{"compound": "PtN2Se2", "space_group": "C2/m", "method": "r2SCAN+rVV10", "mean Bader charge (Pt) [e]": 0.19, "mean Bader charge (N) [e]": -0.01, "mean Bader charge (Se) [e]": -0.08}
{"compound": "Ni9V2Sc", "space_group": "P4/mmm, tetragonal", "method": "r2SCAN meta-GGA", "mean Bader charge (Sc) [e]": 1.50, "mean Bader charge (V) [e]": 1.15, "mean Bader charge (Ni) [e]": -0.42}
{"compound": "double perovskite IrLa2LiO6", "method": "r2SCAN meta-GGA", "mean Bader charge (Li) [e]": 0.91, "mean Bader charge (La) [e]": 2.17, "mean Bader charge (Ir) [e]": 1.95, "mean Bader charge (O) [e]": -1.20}
{"compound": "Sc6AgAl2", "space_group": "P42/mnm", "method": "r2SCAN meta-GGA", "mean Bader charge (Sc) [e]": 1.07, "mean Bader charge (Ag) [e]": -1.74, "mean Bader charge (Al) [e]": -2.26}
{"compound": "Mo2LaKO8", "space_group": "P-3m1, trigonal", "method": "r2SCAN meta-GGA", "mean Bader charge (K) [e]": 0.90, "mean Bader charge (La) [e]": 2.30, "mean Bader charge (Mo) [e]": 2.72, "mean Bader charge (O) [e]": -1.08}
{"compound": "Au2Pt4Pd3", "space_group": "P3m1, trigonal", "method": "r2SCAN meta-GGA", "mean Bader charge (Pd) [e]": 0.09, "mean Bader charge (Pt) [e]": -0.07, "mean Bader charge (Au) [e]": 0.01}
{"compound": "Li4MnV3(PO4)4", "space_group": "Pm", "method": "r2SCAN+U", "mean Bader charge (Li) [e]": 0.91, "mean Bader charge (Mn) [e]": 1.60, "mean Bader charge (V) [e]": 1.58, "mean Bader charge (P) [e]": 3.86, "mean Bader charge (O) [e]": -1.59}
{"compound": "In4Zn2Y3", "space_group": "C2/m, monoclinic", "method": "r2SCAN meta-GGA", "mean Bader charge (Y) [e]": 1.50, "mean Bader charge (Zn) [e]": -0.54, "mean Bader charge (In) [e]": -0.85}
{"compound": "KNaCmTaO5", "space_group": "P4/nmm, tetragonal", "method": "r2SCAN meta-GGA", "mean Bader charge (K) [e]": 0.85, "mean Bader charge (Na) [e]": 0.87, "mean Bader charge (Cm) [e]": 2.16, "mean Bader charge (Ta) [e]": 2.83, "mean Bader charge (O) [e]": -1.34}
{"compound": "Mo4VTi", "space_group": "P4/mmm, tetragonal", "method": "r2SCAN meta-GGA", "mean Bader charge (Ti) [e]": 1.13, "mean Bader charge (V) [e]": 0.68, "mean Bader charge (Mo) [e]": -0.45}
{"compound": "BiRhIrO6", "space_group": "P42nm", "method": "r2SCAN meta-GGA", "mean Bader charge (Bi) [e]": 2.36, "mean Bader charge (Rh) [e]": 1.56, "mean Bader charge (Ir) [e]": 1.95, "mean Bader charge (O) [e]": -0.98}
{"compound": "ZrBiO4", "space_group": "P-1, triclinic", "method": "r2SCAN meta-GGA", "mean Bader charge (Bi) [e]": 2.34, "mean Bader charge (Zr) [e]": 2.69, "mean Bader charge (O) [e]": -1.26}